According to SevenNet-0 (machine-learned potential), tetragonal RuCoGaAl (space group P4mm, no. 99) has a unit-cell volume of 51.35 Å³ and a number of atoms in the cell of 4.